First-principles data

r2SCAN+rVV10 with HSE06 band edges run on CdSe (P63mc), Se vacancy, site 2b at 1/3 2/3 0.44, in the growth that favours it most (remark: further charges may be stable) finished: ΔHf (EF = E_VBM + Eg/2) = 1.19 eV
r2SCAN with HSE06 band edges run on silver tantalate (R-3c, No. 167), point defect v(O), in equilibrium with the host's decomposition products (remark: further charges may be stable) finished: ΔHf (EF = E_VBM + Eg/2) = 2.40 eV
r2SCAN with HSE06 band edges run on Cu6SnWS8 (F-43m), N on S's site, site 16e at 0.88 0.88 0.88, in the growth that favours it most finished: ΔHf (EF = E_VBM + Eg/2) = 2.23 eV
r2SCAN with HSE06 band edges run on double perovskite La₂MgGeO₆, point defect v(O), under the most favorable growth conditions for the defect finished: ΔHf (EF = E_VBM + Eg/2) = 1.58 eV
r2SCAN+rVV10 with HSE06 band edges run on BiSb3Te6 (Cm), Sb vacancy, site 2a at 0.19 0 0.4, in the growth that favours it most finished: ΔHf (EF = E_VBM + Eg/2) = 0.18 eV
r2SCAN with HSE06 band edges run on lithium peroxide (C2/m, No. 12), point defect v(O), in equilibrium with the host's decomposition products finished: ΔHf (EF = E_VBM + Eg/2) = 0.71 eV
r2SCAN with HSE06 band edges run on Na₂BeB₂O₅ (C2/c, No. 15), point defect Li(Be), under the most favorable growth conditions for the defect (remark: further charges may be stable) finished: ΔHf (EF = E_VBM + Eg/2) = 0.37 eV
r2SCAN with HSE06 band edges run on BaGeTeO₆ (P312, No. 149), point defect v(O), under the most favorable growth conditions for the defect (remark: further charges may be stable) finished: ΔHf (EF = E_VBM + Eg/2) = 1.51 eV
r2SCAN+rVV10 with HSE06 band edges run on lithium indium selenide (Pna2₁, No. 33), point defect Ni(Li), under the most favorable growth conditions for the defect (remark: further charges may be stable) finished: ΔHf (EF = E_VBM + Eg/2) = 0.51 eV
r2SCAN with HSE06 band edges run on In₂AlN₃ (Cmc2₁, No. 36), point defect Mg(In), in equilibrium with the host's decomposition products (remark: further charges may be stable) finished: ΔHf (EF = E_VBM + Eg/2) = 1.16 eV
r2SCAN+rVV10 with HSE06 band edges run on Cd₂AsCl₂ (P2₁/c, No. 14), point defect v(As), under the most favorable growth conditions for the defect finished: ΔHf (EF = E_VBM + Eg/2) = 1.77 eV
r2SCAN with HSE06 band edges run on Ba₂MgB₆O₁₂ (R-3, No. 148), point defect Mg(Ba), under the most favorable growth conditions for the defect finished: ΔHf (EF = E_VBM + Eg/2) = 2.11 eV
r2SCAN+rVV10 with HSE06 band edges run on ordered Mg₀.₅Cd₀.₅Te₀.₇₅Se₀.₂₅ (C2, No. 5), point defect N(Se), under the most favorable growth conditions for the defect (remark: further charges may be stable) finished: ΔHf (EF = E_VBM + Eg/2) = 1.71 eV
r2SCAN+rVV10 with HSE06 band edges run on Sr₅Al₂Sb₆ (Pnma, No. 62), point defect Sn(Sb), 4c site (0.5, 0.25, 0.91), most favorable growth conditions for this defect finished: ΔHf (EF = E_VBM + Eg/2) = 0.57 eV
r2SCAN with HSE06 band edges run on maricite-type AgMgVO₄, point defect Mg(Ag), in equilibrium with the host's decomposition products (remark: further charges may be stable) finished: ΔHf (EF = E_VBM + Eg/2) = 1.14 eV
r2SCAN with HSE06 band edges run on AgCuAl₂O₄ (P-6m2, No. 187), point defect Sr(Ag), under the most favorable growth conditions for the defect (remark: further charges may be stable) finished: ΔHf (EF = E_VBM + Eg/2) = 4.03 eV
r2SCAN+rVV10 with HSE06 band edges run on ScInTe₃ (Cmc2₁, No. 36), point defect Sn(In), under the most favorable growth conditions for the defect finished: ΔHf (EF = E_VBM + Eg/2) = 0.48 eV
r2SCAN+rVV10 with HSE06 band edges run on Ag₂CdGeTe₂Se₂ (C2, No. 5), point defect v(Te), under the most favorable growth conditions for the defect (remark: further charges may be stable) finished: ΔHf (EF = E_VBM + Eg/2) = 1.73 eV
r2SCAN with HSE06 band edges run on tricalcium tungstate (R-3, No. 148), point defect Oᵢ, under the most favorable growth conditions for the defect (remark: further charges may be stable) finished: ΔHf (EF = E_VBM + Eg/2) = 2.20 eV
r2SCAN with HSE06 band edges run on RbBaScSi₃O₉ (P2₁/c, No. 14), point defect v(Ba), under the most favorable growth conditions for the defect (remark: further charges may be stable) finished: ΔHf (EF = E_VBM + Eg/2) = 0.08 eV
r2SCAN with HSE06 band edges run on ordered LiTa₀.₁₂₅Nb₀.₈₇₅O₃ (R3, No. 146), point defect Hᵢ, under the most favorable growth conditions for the defect finished: ΔHf (EF = E_VBM + Eg/2) = -0.05 eV
r2SCAN with HSE06 band edges run on Mg₂NbN₃ (C2/c, No. 15), point defect Nᵢ, under the most favorable growth conditions for the defect finished: ΔHf (EF = E_VBM + Eg/2) = 4.18 eV
r2SCAN with HSE06 band edges run on hexagonal chromium disilicide, point defect Ga(Si), under the most favorable growth conditions for the defect (remark: further charges may be stable) finished: ΔHf (EF = E_VBM + Eg/2) = 0.12 eV
r2SCAN+rVV10 with HSE06 band edges run on CaAgSbTe3 (P21/m), Sn on Sb's site, in the growth that favours it most finished: ΔHf (EF = E_VBM + Eg/2) = -0.05 eV